{"formula": "La5Mn2B6", "sg": "R-3m", "xc": "DFT (r2SCAN)", "Drude plasma frequency [eV]": 1.70, "RMS Fermi velocity [×10⁵ m/s]": 1.82, "λ × ρ0 [×10⁻¹⁶ Ω m²]": 33.7, "minimum plasma frequency [eV]": 1.46, "maximum plasma energy ħω_p [eV]": 1.81, "resistivity × MFP along the best axis [×10⁻¹⁶ Ω m²]": 31.0}
{"formula": "SnPdMg6", "sg": "P4/mmm, No. 123", "xc": "DFT (r2SCAN)", "Drude plasma frequency [eV]": 5.85, "RMS Fermi velocity [×10⁵ m/s]": 9.07, "λ × ρ0 [×10⁻¹⁶ Ω m²]": 14.1, "minimum plasma frequency [eV]": 5.73, "maximum plasma energy ħω_p [eV]": 6.07, "resistivity × MFP along the best axis [×10⁻¹⁶ Ω m²]": 12.9}
{"formula": "La2NiIn10", "sg": "I4/mmm", "xc": "DFT (r2SCAN)", "Drude plasma frequency [eV]": 3.51, "RMS Fermi velocity [×10⁵ m/s]": 6.97, "λ × ρ0 [×10⁻¹⁶ Ω m²]": 31.5, "minimum plasma frequency [eV]": 1.65, "maximum plasma energy ħω_p [eV]": 4.13, "resistivity × MFP along the best axis [×10⁻¹⁶ Ω m²]": 23.4}
{"formula": "Sr2AgGa3", "sg": "Pmm2", "xc": "DFT (r2SCAN)", "Drude plasma frequency [eV]": 3.34, "RMS Fermi velocity [×10⁵ m/s]": 6.26, "λ × ρ0 [×10⁻¹⁶ Ω m²]": 30.4, "minimum plasma frequency [eV]": 2.18, "maximum plasma energy ħω_p [eV]": 3.83, "resistivity × MFP along the best axis [×10⁻¹⁶ Ω m²]": 21.5}
{"formula": "La5In4Ge", "sg": "P4/mmm", "xc": "DFT (r2SCAN)", "Drude plasma frequency [eV]": 3.03, "RMS Fermi velocity [×10⁵ m/s]": 4.60, "λ × ρ0 [×10⁻¹⁶ Ω m²]": 30.2, "minimum plasma frequency [eV]": 2.97, "maximum plasma energy ħω_p [eV]": 3.06, "resistivity × MFP along the best axis [×10⁻¹⁶ Ω m²]": 26.6}
{"formula": "In3Pd2Mg", "sg": "Cmcm, No. 63", "xc": "DFT (r2SCAN)", "Drude plasma frequency [eV]": 4.37, "RMS Fermi velocity [×10⁵ m/s]": 8.51, "λ × ρ0 [×10⁻¹⁶ Ω m²]": 22.9, "minimum plasma frequency [eV]": 2.57, "maximum plasma energy ħω_p [eV]": 6.18, "resistivity × MFP along the best axis [×10⁻¹⁶ Ω m²]": 11.9}
{"formula": "Rh2GeBi", "sg": "Pmc21", "xc": "DFT (r2SCAN)", "Drude plasma frequency [eV]": 3.37, "RMS Fermi velocity [×10⁵ m/s]": 6.82, "λ × ρ0 [×10⁻¹⁶ Ω m²]": 30.5, "minimum plasma frequency [eV]": 2.44, "maximum plasma energy ħω_p [eV]": 4.71, "resistivity × MFP along the best axis [×10⁻¹⁶ Ω m²]": 15.6}
{"formula": "La2Ni2In", "sg": "P4/mbm", "xc": "DFT (r2SCAN)", "Drude plasma frequency [eV]": 3.63, "RMS Fermi velocity [×10⁵ m/s]": 4.05, "λ × ρ0 [×10⁻¹⁶ Ω m²]": 16.0, "minimum plasma frequency [eV]": 3.37, "maximum plasma energy ħω_p [eV]": 4.11, "resistivity × MFP along the best axis [×10⁻¹⁶ Ω m²]": 13.1}
{"formula": "MnTaB3", "sg": "Cmcm, No. 63", "xc": "DFT (r2SCAN)", "Drude plasma frequency [eV]": 3.91, "RMS Fermi velocity [×10⁵ m/s]": 4.42, "λ × ρ0 [×10⁻¹⁶ Ω m²]": 15.4, "minimum plasma frequency [eV]": 2.91, "maximum plasma energy ħω_p [eV]": 4.81, "resistivity × MFP along the best axis [×10⁻¹⁶ Ω m²]": 10.1}
{"formula": "Cu5Ni6Sb", "sg": "P2/m, No. 10", "xc": "DFT (r2SCAN)", "Drude plasma frequency [eV]": 4.32, "RMS Fermi velocity [×10⁵ m/s]": 3.99, "λ × ρ0 [×10⁻¹⁶ Ω m²]": 11.7, "minimum plasma frequency [eV]": 3.69, "maximum plasma energy ħω_p [eV]": 5.13, "resistivity × MFP along the best axis [×10⁻¹⁶ Ω m²]": 8.82}
{"formula": "ordered BaMg2Sn0.5Ge1.5", "sg": "P-4m2, No. 115", "xc": "DFT (r2SCAN)", "Drude plasma frequency [eV]": 4.27, "RMS Fermi velocity [×10⁵ m/s]": 9.88, "λ × ρ0 [×10⁻¹⁶ Ω m²]": 31.6, "minimum plasma frequency [eV]": 0.48, "maximum plasma energy ħω_p [eV]": 5.22, "resistivity × MFP along the best axis [×10⁻¹⁶ Ω m²]": 21.3}
{"formula": "Sn3GaRh2Ca2", "sg": "Cm, No. 8", "xc": "DFT (r2SCAN)", "Drude plasma frequency [eV]": 4.25, "RMS Fermi velocity [×10⁵ m/s]": 6.12, "λ × ρ0 [×10⁻¹⁶ Ω m²]": 17.5, "minimum plasma frequency [eV]": 3.68, "maximum plasma energy ħω_p [eV]": 5.15, "resistivity × MFP along the best axis [×10⁻¹⁶ Ω m²]": 12.6}
{"formula": "Cr7NiO12", "sg": "R3c, No. 161", "xc": "r2SCAN+U", "Drude plasma frequency [eV]": 0.46, "RMS Fermi velocity [×10⁵ m/s]": 0.53, "λ × ρ0 [×10⁻¹⁶ Ω m²]": 135, "minimum plasma frequency [eV]": 0.44, "maximum plasma energy ħω_p [eV]": 0.50, "resistivity × MFP along the best axis [×10⁻¹⁶ Ω m²]": 116}
{"formula": "Pa8CrS17", "sg": "C2/m, No. 12", "xc": "DFT (r2SCAN)", "Drude plasma frequency [eV]": 0.54, "RMS Fermi velocity [×10⁵ m/s]": 0.77, "λ × ρ0 [×10⁻¹⁶ Ω m²]": 143, "minimum plasma frequency [eV]": 0.36, "maximum plasma energy ħω_p [eV]": 0.76, "resistivity × MFP along the best axis [×10⁻¹⁶ Ω m²]": 77.5}
{"formula": "rock-salt ScS", "xc": "DFT (r2SCAN)", "Drude plasma frequency [eV]": 6.71, "RMS Fermi velocity [×10⁵ m/s]": 7.66, "λ × ρ0 [×10⁻¹⁶ Ω m²]": 8.60}
{"formula": "BiZrHfAs", "sg": "P-3m1, No. 164", "xc": "DFT (r2SCAN)", "Drude plasma frequency [eV]": 2.31, "RMS Fermi velocity [×10⁵ m/s]": 4.18, "λ × ρ0 [×10⁻¹⁶ Ω m²]": 43.1, "minimum plasma frequency [eV]": 2.02, "maximum plasma energy ħω_p [eV]": 2.44, "resistivity × MFP along the best axis [×10⁻¹⁶ Ω m²]": 38.1}